Computed values

[r²SCAN+rVV10] Ag2TeS (space group Cmc21, orthorhombic): enthalpy of formation = 0.0 eV per atom
[revPBE] LaVI5O16 (space group P21/c): enthalpy of formation = -0.8 eV per atom
[MS2] AlPS2Te2 (space group P1, triclinic) (remark: doubtful: it includes the strain energy of another functional's geometry): enthalpy of formation = -0.3 eV per atom
[r²SCAN] Ni8Co3 (space group C2/m, monoclinic): enthalpy of formation = 0.0 eV per atom
[GGA-PBEsol] tetragonal scheelite BVO: enthalpy of formation = -2.0 eV per atom
[r²SCAN] PuAcLa2O8 (space group P2/m, monoclinic): enthalpy of formation = -3.3 eV per atom
[AM05] Ru3CoRh2Al6 (space group Cmmm): enthalpy of formation = -0.8 eV per atom
[r²SCAN] CaPdAu6 (space group P4/mmm): enthalpy of formation = -0.3 eV per atom
[r²SCAN] Sr2Rh4SbAs3 (space group P-4m2): enthalpy of formation = -0.8 eV per atom
[r²SCAN+U] FeY3O6 (space group Cmc21, orthorhombic): enthalpy of formation = -3.4 eV per atom
[HSE] Zn4MgSe2STe2 (space group Cm, monoclinic): enthalpy of formation = -0.9 eV per atom
[GGA-PBEsol] NiRhP (space group F-43m, cubic): enthalpy of formation = -0.7 eV per atom